Simulation summary

[r2SCAN+rVV10] orthorhombic KOH·2H₂O in Amm2: volume of the conventional unit cell (18 atoms) = 194.2 Å³, volume per atom = 10.79 Å³
[PBEsol] YPt2In in P21/m: volume of the conventional unit cell = 157.3 Å³, number of formula units Z = 2